Simulation summary

1. LaBa2As2Br in No. 164: HSE06 hybrid DFT cell volume per atom 35 Å^3/atom
2. Ga2Na6As3P in No. 8: r2SCAN meta-GGA cell volume per atom 24 Å^3/atom
3. Fr2NpI6 in Fm-3m: r²SCAN+rVV10 cell volume per atom 46 Å^3/atom
4. Al9IrBa in No. 194: r2SCAN meta-GGA cell volume per atom 19 Å^3/atom
5. TlGdZnSe3 in Cmcm: r²SCAN+rVV10 cell volume per atom 27 Å^3/atom
6. SrNpO2(SeO3)2 in P-1: r²SCAN+U cell volume per atom 16 Å^3/atom
7. MoScB4 in No. 71: r2SCAN meta-GGA cell volume per atom 9 Å^3/atom
8. Al2NbZr3C2 in No. 156: N12 cell volume per atom 16 Å^3/atom